Q: What does DFT (r2SCAN) give for TiW in #59?
A: The states at Fermi level with spin-orbit coupling is 1.02 per eV per atom and the cohesive energy with spin-orbit coupling is 6.12 eV/atom.